Computed values

At the r²SCAN level, ZnAsSe [P-3m1] shows a unit-cell volume of 157.3 Å³ and a number of atoms in the cell of 6.
At the GGA-PBEsol level, UPS [P4/nmm] shows a volume of the unit cell (Z = 2) of 106.9 Å³ and a volume per atom of 17.82 Å³.
At the r²SCAN level, Ti$_2$VB$_2$ [P4/mbm] shows a volume of the conventional unit cell of 112.6 Å³ and a number of formula units Z of 2.
According to r²SCAN, TlBiO$_3$ [R3c] has a unit-cell volume (hexagonal axes) of 467.1 Å³ and a number of atoms in the cell of 30.
At the MACE-MPA-0 (machine-learned potential) level, Rh$_2$In$_2$Sn [P4/mbm] shows a unit cell volume (10 atoms) of 192.7 Å³.
At the GGA-PBEsol level, La2RhPd [P4/mmm] shows a unit cell volume (Z = 1) of 91.12 Å³ and a volume per atom of 22.78 Å³.
According to GGA-PBEsol, Al$_5$NPAs$_3$ [Imm2] has a cell volume V (20 atoms) of 383.2 Å³.
According to MACE-MPA-0+D3(BJ) (machine-learned potential), Hg$_6$SeS$_5$ [P1] has a conventional cell volume of 292.3 Å³, a number of formula units Z of 1 and a volume per atom of 24.36 Å³.
According to PET-OMat-S (machine-learned potential), ordered ZnS$_{0.5}$Se$_{0.5}$ [P$\bar{4}$m2] has a volume of the conventional unit cell (4 atoms) of 87.46 Å³.
According to rigid-ion Morse (force field), BaSr$_3$O$_4$ [Cmmm] has a unit cell volume of 287.1 Å³ and a number of formula units Z of 2.
At the HSE12s+SOC level, Sc$_4$Ta$_4$Sn$_3$Ge [I4mm] shows a unit cell volume of 500.5 Å³, a number of formula units Z of 2 and a volume per atom of 20.85 Å³.
At the GGA-PBEsol level, ZrMoV4 [F-43m] shows a cell volume V (Z = 4) of 356.8 Å³ and a volume per atom of 14.87 Å³.